First-principles data

Eu2BiSb2 (space group Immm)
functional: MACE-MPA-0 (machine-learned potential)
formation energy per atom: -0.82 eV/atom

Sr2ScPt4Ga3 (space group P-4m2)
functional: mBEEF
remark: doubtful: it includes the strain energy of another functional's geometry
formation energy per atom: -1.00 eV/atom

a-ZrO2–Ta2O5 (75 mol% ZrO2, 25 mol% Ta2O5)
functional: r2SCAN+rVV10
remark: a learned potential made the glass
density d: 6.68 g/cc

TlSrNpBr6 (space group P-31c)
functional: r2SCAN+rVV10 shifted to the HSE06 gap
ordinary refractive index at 589 nm: 1.82
refractive index along the c axis at 589 nm: 1.79

Gd4Au2O9 (space group Pbcn)
functional: Slack's formula on r2SCAN+U's elastic constants
lattice thermal conductivity estimated with the Slack equation at 300 K: 1.58 W/mK

Sn2PbSi (space group I-42d), -2% strain applied along the [110] axis
functional: PBEsol
volume: 31.6 A^3/atom

C4H8Cl2N8Zn (space group P-1)
functional: r2SCAN+rVV10 shifted to the HSE06 gap
direct absorption onset at α = 1 μm⁻¹: 5.97 eV
theoretical absorption edge offset above E_g: 0.13 eV
direct absorption onset at α = 10 μm⁻¹: 6.03 eV
direct-transition absorption coefficient α(589 nm): 0.00 per μm
theoretical maximum power conversion efficiency of a 0.5 μm thick solar cell from direct absorption: 0.0 %

alpha-PbO2-type germanium oxide (space group Pbcn), +1.5% equibiaxial strain in (001)
functional: PET-MAD-S 1.6+D3(BJ) (machine-learned potential)
ΔE vs. the undeformed cell: 5.646 meV per atom
half-trace of the in-plane stress tensor (compression negative): 6.490 GPa

In2CrF5 (space group P-1)
functional: r2SCAN+U+rVV10
theoretical lowest direct bandgap: 0.55 eV

Tl2PbCrCl6 (space group P-1)
functional: r2SCAN+U+rVV10 shifted to the HSE06 gap
long-wavelength index of refraction: 1.97
clamped-ion dielectric permittivity ε(∞): 3.89
refractive index at 589 nm: 2.03
long-wavelength birefringence: 0.051
Δn(589 nm): 0.064
Abbe's number: 23

Li3Tl3PtO8 (space group R-3m)
functional: r2SCAN
energy above the convex hull: 32 meV per atom
cohesive energy per atom: 3.80 eV/atom
ρ_calc: 8.60 g/cc
formation energy per atom including spin-orbit coupling: -1.158 eV/atom

diindium selenide (space group P-3m1)
functional: WC
DOS within ~0.2 eV of E_F: 0.303 states/eV per atom